First-principles data

r2SCAN meta-GGA gives Na2S2Zn [Ibam] a magnitude of the Zn quadrupole coupling constant of 3.36 MHz, a highest Zn NQR frequency of 0.983 MHz, an electric field gradient Vzz at S of -6.14 ×10²¹ V/m², an asymmetry parameter of the electric field gradient at S of 0.26, a magnitude of the S quadrupole coupling constant of 10.3 MHz and a highest S NQR frequency of 5.21 MHz.